Calculated properties

Task: estimate the r²SCAN+rVV10 result for C8H8Br2CoN2S2 in C2/c.
Answer: mean electron mass 5.00 electron masses